Computed values

TASK gives CaGe2Te3 (space group Immm) a calculated energy gap of 1.0 eV.